cubic Fr2NaAmBr6 in Fm-3m; r2SCAN+rVV10; opposite-spin valence band edge below the VBM: 0.98 eV; conduction band edge splitting ΔEc between spin channels: 2.65 eV
Ba7CoV6O21Cl4 in Cmcm; r2SCAN+U; opposite-spin valence band edge below the VBM: 0.12 eV; conduction band edge splitting ΔEc between spin channels: 0.05 eV
orthorhombic AgGa4S7 in Pmn21; r2SCAN+rVV10; opposite-spin valence band edge below the VBM: 0.11 eV; conduction band edge splitting ΔEc between spin channels: 2.65 eV
Mn5CrO12 in C2/m; r2SCAN+U+rVV10; opposite-spin valence band edge below the VBM: 0.52 eV; conduction band edge splitting ΔEc between spin channels: 1.59 eV
monoclinic LiMnPaO5 in C2/c; r2SCAN+U; opposite-spin valence band edge below the VBM: 0.32 eV; conduction band edge splitting ΔEc between spin channels: 0.59 eV
LiMn2O2(PO4)2 in P1; r2SCAN+U; opposite-spin valence band edge below the VBM: 0.19 eV; conduction band edge splitting ΔEc between spin channels: 1.62 eV
CeP7 in P21/c; r²SCAN; opposite-spin valence band edge below the VBM: 0.02 eV; conduction band edge splitting ΔEc between spin channels: 0.03 eV
monoclinic Ac2InCrS6 in P21/c; r²SCAN; opposite-spin valence band edge below the VBM: 0.02 eV; conduction band edge splitting ΔEc between spin channels: 0.60 eV